Computed values

Measurements on SnSb (phase not stated) find a linear thermal expansion coefficient of 15.8 10⁻⁶/K (298 K). According to PBEsol, quasi-harmonic to first order, NaCl-type SnSb has an average linear thermal expansion coefficient from 300 to 1000 K calculated with PBEsol of 17.0 ×10⁻⁶ K⁻¹, a PBEsol coefficient of linear thermal expansion (CLTE) at 300 K, averaged over the three axes of 16.6 ×10⁻⁶ K⁻¹, a PBEsol Grüneisen parameter γ at 300 K of 1.98 and an isochoric thermal pressure coefficient at 300 K calculated with the PBEsol functional of 2.89 MPa/K.